Simulation summary

With SOGGA, we obtain for Ru4Al [#87] a conventional cell volume of 133.9 Å³ and a number of atoms in the cell of 10.

With r2SCAN, we obtain for Li2CuGa [#129] a conventional cell volume of 110.0 Å³ and a number of formula units Z of 2.

With PBE+D3(BJ), we obtain for CdI2-type HfSe2 a conventional cell volume of 72.63 Å³ and a number of formula units Z of 1.

Calculations on Zr2WTi2C5 [#166] with HSE12s yield a conventional cell volume (hexagonal axes, 60 atoms) of 664.1 Å³.

With r2SCAN, we obtain for La2PtSi3 [#51] a conventional cell volume (Z = 2) of 264.2 Å³.

Calculations on Bi3TeBr7 [#160] with HSE06+D3 yield a conventional cell volume (hexagonal axes) of 1123 Å³ and a number of atoms in the cell of 33.

Calculations on Tl2TiO5 [#62] with r2SCAN+rVV10 yield a conventional cell volume (32 atoms) of 424.3 Å³.

Calculations on NbN [#225] with vdW-DF-cx yield a conventional cell volume (8 atoms) of 85.08 Å³.

Calculations on CaZn2In [#123] with vdW-DF-cx yield a conventional cell volume (4 atoms) of 83.70 Å³.

With TM, we obtain for NbFe4 [#139] a conventional cell volume of 124.5 Å³, a number of formula units Z of 2 and a volume per atom of 12.45 Å³.

Calculations on CaZnF4 [#88] with HSE06 yield a conventional cell volume of 311.8 Å³ and a number of formula units Z of 4.

With r2SCAN, we obtain for SrNiGe [Cmce] a conventional cell volume (Z = 8) of 551.5 Å³ and a volume per atom of 22.98 Å³.

Calculations on Ga2AlAs2P [Imm2] with r2SCAN yield a conventional cell volume of 263.4 Å³, a number of atoms in the cell of 12 and a volume per atom of 21.95 Å³.

Calculations on KOsF6 [#166] with PBEsol yield a conventional cell volume (hexagonal axes) of 368.8 Å³ and a number of formula units Z of 3.

With HSE03+SOC, we obtain for SrCaZr2N4 [#74] a conventional cell volume of 442.5 Å³, a number of formula units Z of 4 and a volume per atom of 13.83 Å³.

Calculations on rock-salt ScSb with PBEsol yield a conventional cell volume (8 atoms) of 195.4 Å³ and a volume per atom of 24.43 Å³.

Calculations on hexagonal ZnTe [#186] with r2SCAN yield a conventional cell volume (Z = 2) of 113.3 Å³.

With r2SCAN+U, we obtain for MgMnTeO6 [#149] a conventional cell volume of 97.02 Å³, a number of formula units Z of 1 and a volume per atom of 10.78 Å³.

With MACE-MPA-0 (machine-learned potential), we obtain for CsNaLi2Sn2S4 [#8] a conventional cell volume of 582.2 Å³ and a number of formula units Z of 2.

With r2SCAN, we obtain for ScNi3B2 [#191] a conventional cell volume of 61.80 Å³, a number of formula units Z of 1 and a volume per atom of 10.30 Å³.

With r2SCAN+rVV10, we obtain for NbNi2Si2 [#139] a conventional cell volume of 126.8 Å³ and a number of formula units Z of 2.

Calculations on Ti2Pb [Cmcm] with PET-OMat-S (machine-learned potential) yield a conventional cell volume of 232.7 Å³ and a number of formula units Z of 4.

Calculations on K2PtC2 [#164] with r2SCAN yield a conventional cell volume (Z = 1) of 118.6 Å³.

With HSE06, we obtain for SnSi3CGe3 [#160] a conventional cell volume (hexagonal axes, 24 atoms) of 477.7 Å³.